Chevrel-phase Mo₃S₄; r²SCAN+rVV10; total magnetic moment 0.00 μB per formula unit